First-principles data

Compound, Space group, Theory, Magnetic moment [μ_B/atom]
HgTaOF₄, P1̄, r²SCAN+rVV10, 0.00
hafnium carbodiimide, I4/mmm, hybrid DFT (HSE06), 0.00
Ba₂ZnGe₂OS₆, P4̄2₁m, DFT (r2SCAN), 0.00
ScCrF₆ (scandium chromium fluoride), R3̄, r²SCAN+U, 0.00
chalcopyrite cadmium germanium diarsenide, -, DFT (r2SCAN), 0.00
BTON, P4mm, DFT (r2SCAN), 0.00
KNa₃Al₄Si₄O₁₆, I4̄, DFT (r2SCAN), 0.00
SrRe2Ge2, I4/mmm, DFT (r2SCAN), 0.11
Li₂Mo₅Ga intermetallic, P4/mmm, DFT-PBE, 0.00
Bi2CdPdO6, R3, vdW-DF3-opt2, 0.00
HP-bismuth sesquioxide, P31c, DFT (r2SCAN), 0.00
Zr₂FeCo₃ intermetallic, R3̄m, DFT-PBE, 0.50
BaMgZnSn₂ intermetallic, P4/nmm, r²SCAN+rVV10, 0.00
Pb₂MgReO₆ (lead magnesium rhenium oxide), Fm3̄m, DFT (r2SCAN), 0.10
Rb₃Pd₂Sc₃Se₁₀ (rubidium palladium scandium selenide), Cm, r²SCAN+rVV10, 0.00
La₂Mn₂O₂S₃, I4̄m2, DFT (r2SCAN), 0.00